Simulation summary

K2TiP2 (Ibam) | r2SCAN+rVV10 | average atomic basin volume of potassium from Bader analysis: 23.3 Å3 | average atomic basin volume of titanium from Bader analysis: 11.1 Å3 | average atomic basin volume of phosphorus from Bader analysis: 43.0 Å3
Pt2InAl (P6_3/mmc) | DFT-r2SCAN | average atomic basin volume of platinum from Bader analysis: 23.3 Å3 | average atomic basin volume of indium from Bader analysis: 16.1 Å3 | average atomic basin volume of aluminum from Bader analysis: 5.8 Å3
SrNb2O6 (C2/m) | DFT-r2SCAN | average atomic basin volume of strontium from Bader analysis: 17.3 Å3 | average atomic basin volume of niobium from Bader analysis: 9.6 Å3 | average atomic basin volume of oxygen from Bader analysis: 16.0 Å3
Rb4MnBr7 (C2/m) | r2SCAN+U+rVV10 | average atomic basin volume of rubidium from Bader analysis: 28.7 Å3 | average atomic basin volume of manganese from Bader analysis: 10.8 Å3 | average atomic basin volume of bromine from Bader analysis: 39.7 Å3
Ag2BiGeSe4 (Pmn2_1) | r2SCAN+rVV10 | average atomic basin volume of silver from Bader analysis: 22.1 Å3 | average atomic basin volume of bismuth from Bader analysis: 29.2 Å3 | average atomic basin volume of germanium from Bader analysis: 16.1 Å3 | average atomic basin volume of selenium from Bader analysis: 28.5 Å3
Co2Si (Pbcm) | DFT-r2SCAN | average atomic basin volume of cobalt from Bader analysis: 10.9 Å3 | average atomic basin volume of silicon from Bader analysis: 10.9 Å3
Al2VO4(OH)3 (C2/m) | DFT-r2SCAN | average atomic basin volume of aluminum from Bader analysis: 3.3 Å3 | average atomic basin volume of vanadium from Bader analysis: 7.7 Å3 | average atomic basin volume of oxygen from Bader analysis: 16.7 Å3 | average atomic basin volume of hydrogen from Bader analysis: 2.0 Å3
Ir4Al (I4/m) | DFT-r2SCAN | average atomic basin volume of iridium from Bader analysis: 16.5 Å3 | average atomic basin volume of aluminum from Bader analysis: 4.5 Å3
Ce2IrPdGe4 (Amm2) | DFT-r2SCAN | average atomic basin volume of cerium from Bader analysis: 21.4 Å3 | average atomic basin volume of iridium from Bader analysis: 22.6 Å3 | average atomic basin volume of palladium from Bader analysis: 20.0 Å3 | average atomic basin volume of germanium from Bader analysis: 19.6 Å3
Sr5RhAg (P2_1/m) | DFT-r2SCAN | average atomic basin volume of strontium from Bader analysis: 33.2 Å3 | average atomic basin volume of rhodium from Bader analysis: 52.9 Å3 | average atomic basin volume of silver from Bader analysis: 57.6 Å3
CuIn3 (Pnma) | DFT-r2SCAN | average atomic basin volume of copper from Bader analysis: 16.5 Å3 | average atomic basin volume of indium from Bader analysis: 23.4 Å3
KCuZrTe3 (P2_1/m) | r2SCAN+rVV10 | average atomic basin volume of potassium from Bader analysis: 21.9 Å3 | average atomic basin volume of copper from Bader analysis: 15.5 Å3 | average atomic basin volume of zirconium from Bader analysis: 14.9 Å3 | average atomic basin volume of tellurium from Bader analysis: 41.9 Å3
TbAg2O4 (C2/c) | DFT-r2SCAN | average atomic basin volume of silver from Bader analysis: 14.2 Å3 | average atomic basin volume of terbium from Bader analysis: 13.4 Å3 | average atomic basin volume of oxygen from Bader analysis: 11.7 Å3
HfCu2 (P6/mmm) | DFT-r2SCAN | average atomic basin volume of hafnium from Bader analysis: 14.2 Å3 | average atomic basin volume of copper from Bader analysis: 15.1 Å3
Ca2Pd3GeSi4 (P-4m2) | DFT-r2SCAN | average atomic basin volume of calcium from Bader analysis: 13.2 Å3 | average atomic basin volume of palladium from Bader analysis: 21.6 Å3 | average atomic basin volume of germanium from Bader analysis: 19.2 Å3 | average atomic basin volume of silicon from Bader analysis: 16.5 Å3
IrBi4 (R-3m) | r2SCAN+rVV10 | average atomic basin volume of iridium from Bader analysis: 22.2 Å3 | average atomic basin volume of bismuth from Bader analysis: 34.0 Å3
Rb3HSe2O8 (C2/c) | DFT-r2SCAN | average atomic basin volume of rubidium from Bader analysis: 25.8 Å3 | average atomic basin volume of hydrogen from Bader analysis: 1.2 Å3 | average atomic basin volume of selenium from Bader analysis: 8.6 Å3 | average atomic basin volume of oxygen from Bader analysis: 18.0 Å3
YF3 (P63cm) | DFT-r2SCAN | average atomic basin volume of yttrium from Bader analysis: 11.5 Å3 | average atomic basin volume of fluorine from Bader analysis: 11.4 Å3
CaAg2Si2 (P4/nmm) | DFT-r2SCAN | average atomic basin volume of calcium from Bader analysis: 14.1 Å3 | average atomic basin volume of silver from Bader analysis: 21.3 Å3 | average atomic basin volume of silicon from Bader analysis: 19.9 Å3
Fr2SeBr4Cl2 (I4/mmm) | r2SCAN+rVV10 | average atomic basin volume of francium from Bader analysis: 40.3 Å3 | average atomic basin volume of selenium from Bader analysis: 15.0 Å3 | average atomic basin volume of bromine from Bader analysis: 36.1 Å3 | average atomic basin volume of chlorine from Bader analysis: 31.6 Å3
CeTh2O6 (P-3m1) | DFT-r2SCAN | average atomic basin volume of cerium from Bader analysis: 15.3 Å3 | average atomic basin volume of thorium from Bader analysis: 17.0 Å3 | average atomic basin volume of oxygen from Bader analysis: 13.2 Å3
SrPd3Pt2 (P6/mmm) | DFT-r2SCAN | average atomic basin volume of strontium from Bader analysis: 17.5 Å3 | average atomic basin volume of palladium from Bader analysis: 18.3 Å3 | average atomic basin volume of platinum from Bader analysis: 19.9 Å3
BNH3F3 (Pbca) | r2SCAN+rVV10 | average atomic basin volume of boron from Bader analysis: 1.1 Å3 | average atomic basin volume of nitrogen from Bader analysis: 13.3 Å3 | average atomic basin volume of hydrogen from Bader analysis: 2.7 Å3 | average atomic basin volume of fluorine from Bader analysis: 15.5 Å3
V3Cr3B4 (Amm2) | DFT-r2SCAN | average atomic basin volume of vanadium from Bader analysis: 9.1 Å3 | average atomic basin volume of chromium from Bader analysis: 9.5 Å3 | average atomic basin volume of boron from Bader analysis: 9.2 Å3
CrPd5Sb (P4/mmm) | DFT-r2SCAN | average atomic basin volume of chromium from Bader analysis: 11.2 Å3 | average atomic basin volume of palladium from Bader analysis: 17.4 Å3 | average atomic basin volume of antimony from Bader analysis: 18.2 Å3
CaCdSi2O6 (P-1) | DFT-r2SCAN | average atomic basin volume of calcium from Bader analysis: 12.0 Å3 | average atomic basin volume of cadmium from Bader analysis: 15.0 Å3 | average atomic basin volume of silicon from Bader analysis: 2.8 Å3 | average atomic basin volume of oxygen from Bader analysis: 16.2 Å3
GdBiO3 (R-3) | DFT-r2SCAN | average atomic basin volume of gadolinium from Bader analysis: 15.4 Å3 | average atomic basin volume of bismuth from Bader analysis: 19.8 Å3 | average atomic basin volume of oxygen from Bader analysis: 14.7 Å3
Sr2TiNbO6 (C2/m) | r2SCAN+U | average atomic basin volume of strontium from Bader analysis: 15.9 Å3 | average atomic basin volume of titanium from Bader analysis: 7.0 Å3 | average atomic basin volume of niobium from Bader analysis: 9.2 Å3 | average atomic basin volume of oxygen from Bader analysis: 12.9 Å3
CsYMgSe3 (P21/m) | r2SCAN+rVV10 | average atomic basin volume of cesium from Bader analysis: 38.6 Å3 | average atomic basin volume of yttrium from Bader analysis: 15.4 Å3 | average atomic basin volume of magnesium from Bader analysis: 6.3 Å3 | average atomic basin volume of selenium from Bader analysis: 41.9 Å3
KAgTeI6 (P312) | r2SCAN+rVV10 | average atomic basin volume of potassium from Bader analysis: 22.7 Å3 | average atomic basin volume of silver from Bader analysis: 20.7 Å3 | average atomic basin volume of tellurium from Bader analysis: 23.5 Å3 | average atomic basin volume of iodine from Bader analysis: 50.7 Å3
NaAuS4O14 (P2_1/c) | DFT-r2SCAN | average atomic basin volume of sodium from Bader analysis: 8.5 Å3 | average atomic basin volume of gold from Bader analysis: 18.5 Å3 | average atomic basin volume of sulfur from Bader analysis: 3.9 Å3 | average atomic basin volume of oxygen from Bader analysis: 17.0 Å3
Ca2CdSbP (Cmc21) | r2SCAN+rVV10 | average atomic basin volume of calcium from Bader analysis: 14.7 Å3 | average atomic basin volume of cadmium from Bader analysis: 22.4 Å3 | average atomic basin volume of antimony from Bader analysis: 44.6 Å3 | average atomic basin volume of phosphorus from Bader analysis: 33.3 Å3